Calculated properties

LaBiO4 (lanthanum bismuth oxide) in I41/a / MS-B86bl (remark: doubtful) / hole effective mass (harmonic mean over directions) 3.631 m_0
Au1 Br2 S2 in P-1 / r2SCAN+rVV10 / ΔH_f -0.11 eV atom⁻¹
BaAl2ZrO6 (barium aluminum zirconium oxide) in P21/c, pressure: 10 GPa / HSE06 / computed energy band gap 5.64 eV
RbSrSb (rubidium strontium antimonide) in Pnma / r2SCAN+rVV10 shifted to the HSE06 gap / n (E ∥ a, λ = 589 nm) 3.15 / real part of the refractive index for E ∥ b at 589 nm 3.01 / refractive index n_c at 589 nm 3.02
ReTeS in F-43m, holes / r2SCAN with spin–orbit coupling (remark: The undoped crystal's own electrons and holes change the coefficient by 10 μV/K or more up to 10¹⁹ per cm³ at 300 K, up to 10¹⁹ at 600 K and up to 10²⁰ at 900 K, and the second set's often at heavier doping and lower temperature too. Those values hang on the gap, and on giving electrons and holes the same relaxation time. r2SCAN usually makes a gap too narrow. HSE06 gives these bands a gap of 0.43 eV) / largest ratio of power factor to scattering time at 300 K 4.8 ×10¹⁰ W/(m K² s) / largest ratio of power factor to scattering time at 600 K 13 ×10¹⁰ W/(m K² s) / largest ratio of power factor to scattering time at 900 K 23 ×10¹⁰ W/(m K² s)
intermetallic La2Pd4Al5 in Fmmm / r2SCAN / 3p orbital population per Al atom (occupied states) 2.2 / Al 3p-band center vs. E_F (occupied states) -3.02 eV
BiAsO4 in P21/c / HSE06 / computed energy band gap 4.82 eV
zinc-blende InP in F-43m, B on P's site, in the growth that favours it most / r2SCAN+rVV10 with HSE06 band edges (remark: further charges may be stable) / defect formation energy E^f for a mid-gap Fermi level 2.92 eV